Calculated properties

[r²SCAN+DMFT at 600 K with a fixed double counting] MnFeB (C2/m): visible light transmittance of a 10 nm metal film (DMFT) = 21 %, energy gap of the paramagnetic phase in the DMFT optical-response calculation = 0.0 eV, optical spectral weight ratio SW_DMFT/SW_band (0.5 eV cutoff) = 81 %, DMFT absorption coefficient at 5000 nm = 35.3 per μm, DMFT reflectance at 5000 nm = 87 %, DMFT solar absorptance of a flat surface = 36.5 %